Calculated properties

LiIn4AlSe3S5 (R3m), bands: hse06, direction: fastest, kelvin: 300, field: 100, length: 50, height: 0.12 by ensemble Monte Carlo (on r2SCAN's valleys corrected by HSE06, with an input set by hand) (remark: with an input chosen by hand) => maximum drift velocity of electrons 1.06 10⁷ cm/s, field at which electrons reach 90% of their maximum velocity 110 kV/cm, fall of the electrons' velocity between the field of its maximum and twice that field 20 %, drift velocity of electrons at 100 kV/cm 0.92 10⁷ cm/s, mean energy of electrons at 100 kV/cm 0.200 eV, mean velocity of electrons over their first 50 nm at 100 kV/cm 1.41 10⁷ cm/s
SrF2(111) (Fm-3m)/CaAgAs(10-10) (P-62m) by r2SCAN+rVV10 with HSE06 band edges => valence offset (film less substrate) -6.50 eV
NaMg2AlSe4 (I-42m), on the lattice of NaMg2AlS4 by HSE12s => computed smallest direct gap 4.002 eV
Y2AuS (Cmcm) by r2SCAN => interband ε2 (0.5 eV) 74, interband ε2 (0.75 eV) 36, interband ε2 (1 eV) 22, interband ε2 (1.25 eV) 17, interband ε2 (1.5 eV) 13, interband ε2 (2 eV) 11
LaTe2S (Cmcm) by rVV10 => bulk modulus 45 GPa
V3B3C (Cmcm) by PET-OMat-S (machine-learned potential) => shear modulus (Hill average) 200.8 GPa, Young's modulus (Hill average) 481.9 GPa, Poisson's ratio (Hill average) 0.200, longitudinal speed of sound in a polycrystal 9.929 km/s, transverse speed of sound in a polycrystal 6.083 km/s, elastic Debye temperature 975.0 K
foordite SnNb2O6, electron carriers by r2SCAN+SOC => highest power factor over relaxation time (300 K) 15 ×10¹⁰ W/(m K² s), highest power factor over relaxation time (600 K) 20 ×10¹⁰ W/(m K² s)
Na4Ni7(PO4)6 (Cm) by r2SCAN+U => bulk over shear modulus 1.99, longitudinal sound speed 6.16 km/s, transverse sound speed 3.38 km/s, mean sound speed 3.76 km/s, Debye temperature 500 K, minimum lattice thermal conductivity 1.4 W/(m K)
Mg2FePtO6 (R3), at 600 K by r2SCAN+U => frequency below which heat is carried in 100 nm grains (50%) 86 cm-1, frequency below which heat is carried in 100 nm grains (90%) 213 cm-1
Sc2MgMn (P4/mmm) by r2SCAN => interband ε2 (0.5 eV) 77, interband ε2 (0.75 eV) 30, interband ε2 (1 eV) 24, interband ε2 (1.25 eV) 15, interband ε2 (1.5 eV) 16, interband ε2 (2 eV) 12
InP, pair made of a S atom occupying a P lattice site and a missing In atom by HSE06 (remark: S_P–v_In(+4) can rearrange into a lower defect; the host may rearrange around S_P–v_In(+4); S_P–v_In(+1) can rearrange into a lower defect; S_P–v_In can rearrange into a lower defect; at or just beyond a band edge in HSE06) => transition level above valence band (+4/+1) -0.08 eV, transition level below conduction band (+4/+1) 1.43 eV
BaZrF6 (Cmme), self-trapped hole polaron by r2SCAN => trapping energy 2.06 eV, level above valence band 5.11 eV, distortion energy 3.05 eV
ZnGa3Al4 (Imm2) by r2SCAN => formation energy 0.10 eV per atom
Ir2ZnGe (P4/mmm) by r2SCAN => nearest neighbours (Ir–Ge) 2.62 Å, nearest neighbours (Ir–Zn) 2.62 Å
WMo3Se8 (P-6m2), Mo vacancy, site 2h at 1/3 2/3 0.25 by r2SCAN+rVV10 with HSE06 band edges => transition level above valence band (0/-1) 0.37 eV, transition level below conduction band (0/-1) 1.01 eV
Cu2P (Fm-3m) by r2SCAN+rVV10 => density of states within about 0.2 eV of the Fermi level 0.378 states/eV per atom, mean Fermi velocity 7.997 10⁵ m/s, Drude plasma energy (mean over directions) 7.075 eV, resistivity times mean free path, ρλ (mean over directions) 8.186 10⁻¹⁶ Ω m²